Calculated properties

1. DyMgIn (P-62m, hexagonal): r²SCAN density 6.64 g/cm³, energy above competing phases -82 meV/atom, states at Fermi level 0.13 per eV per atom
2. ReNi (Pmma, orthorhombic): r²SCAN volume 12.5 Å³/atom